First-principles data

AgPtF6 (P-1) | HSE06 | calculated bandgap energy: 1.73 eV
PbBi6O4(PO4)4 (P-1) | r2SCAN | B/G: 1.79 | speed of longitudinal sound waves: 3.98 km s⁻¹ | speed of sound (transverse waves): 2.25 km s⁻¹ | v_m: 2.50 km s⁻¹ | Θ_D: 311 K | κ_L,min: 0.82 W/m-K
I-43m Li3NbO4(100) on I4/mmm Ba2SnO4(001) | r2SCAN+rVV10 | interfacial work of separation: 0.949 J m-2 | shortest interatomic distance across the interface: 1.90 Å | potential step due to the interface dipole: 1.49 eV
CdIn2GeN4 (I-42m) | r2SCAN | G: 63 GPa | elastic modulus: 166 GPa
Ba2Ga3Sn (Pmm2) | r2SCAN (remark: metallic, and in good metals electrons carry most of the heat) | B/G: 1.25 | speed of longitudinal sound waves: 3.97 km s⁻¹ | speed of sound (transverse waves): 2.47 km s⁻¹ | v_m: 2.72 km s⁻¹ | Θ_D: 260 K | κ_L,min: 0.51 W/m-K
Si4C3Ge (I-42m), +0.5% uniaxial strain along [110] | HSE06 | mean lateral strain ε_lat: -0.087 %
Rb2TbScTe4 (P2/m), Sc on Tb's site, in the growth that favours it most | r2SCAN+rVV10 with HSE06 band edges | defect formation energy ΔH_D,q (q = 0, E_F = E_V): -0.08 eV
Ga3OCl5 (P-1), (1 0 1) surface plane | r2SCAN+rVV10 | surface energy σ: 0.09 J m-2
SrCaS6 (C2), free carriers (electrons) | r2SCAN+SOC | maximum power factor per unit relaxation time (PF/τ) for Seebeck magnitudes ≥ 100 μV/K at room temperature: 8.3 ×10¹⁰ W/(m K² s)
m-hafnia, Ti–vacancy complex (Ti_Hf–V_Hf) | r2SCAN (remark: the host may rearrange around Ti_Hf–v_Hf(-1); the host may rearrange around Ti_Hf–v_Hf(-2); Ti_Hf–v_Hf can rearrange into a lower defect) | double acceptor level (-/2-) above E_v: 1.17 eV
YPd5Al2 (I4/mmm) | r2SCAN | plasma frequency ω_p: 4.10 eV | √⟨v_F²⟩: 6.62 ×10⁵ m/s | λ × ρ_0: 20.9 ×10⁻¹⁶ Ω m² | minimum plasma frequency: 3.20 eV | largest principal value of ω_p: 4.48 eV | best-axis ρλ: 17.4 ×10⁻¹⁶ Ω m²
MgGd3O (R-3m), Li on the Mg site (Li_Mg), 1 in 6 | r2SCAN | DOS near E_F (about ±0.4 eV): 0.763 states/eV per atom | spin polarization near E_F: -3.46 % | net spin magnetization integrated over the cell: 0.880 μ_B | largest local spin magnetic moment μ_spin: 7.237 μ_B
D019 MoCo3 (P63/mmc), Ag substituting for Co, 1 in 18 | PET-OMat-S (machine-learned potential) | ΔE_sub: 2.06 eV
Rb4La3UTe8 (R-3m) | HSE06 | calculated bandgap energy: 1.40 eV
Sr2Ag2NiO2Se2 (I4/mmm), (100) surface, 4.0 Å film | HISS | total magnetic moment per atom: 0.20 μB/atom
Y3Co6Sn5 (Immm) | r2SCAN | average Y Bader charge: 1.64 e | average Co Bader charge: -0.39 e | average Sn Bader charge: -0.52 e
BiF5 (C2/c) | r2SCAN+rVV10 | E_above_hull: 7 meV per atom | cohesive energy E_c: 3.14 eV/atom | D_calc: 5.92 g cm⁻³ | ΔE_f with SOC: -1.888 eV/atom [experiment: BiF5 (I4/m): density 5.55 g/cm³ (298 K)]
Ca2AuSi2 (C2/m) | r2SCAN | DOS at E_F with SOC: 0.32 per eV per atom
NbTiSn2Se8 (C2/m) | r2SCAN | mean distance between the niobium site and the 6 closest atoms: 2.607 Å
InAu2AsTe4 (P1) | PBEsol | frequency of the lowest Γ-point optical mode (negative values denote imaginary frequencies): 11.96 cm⁻¹
CdCl2-type NiI2 (R-3m) | PBE+D3 (remark: in its own antiferromagnetic order) | total magnetic moment per atom: 0.00 μB/atom
MgCu4Sn (F-43m), (1 1 0) surface plane, terminated by MgCu2Sn over 2 Cu and, on the other side, terminated by 2 Cu over MgCu2Sn | r2SCAN | surface energy averaged over both terminations: 1.42 J m-2 | average tensile surface stress (τ_11 + τ_22)/2: 0.5 N/m
Na2CaP4O12 (P4/nbm) | HSE06 | calculated bandgap energy: 7.51 eV
Fm-3m BaTe(100) on Fm-3m PbS(111) | r2SCAN+rVV10 | interfacial work of separation: 0.32 J m-2 | shortest interatomic distance across the interface: 3.19 Å | potential step due to the interface dipole: -0.08 eV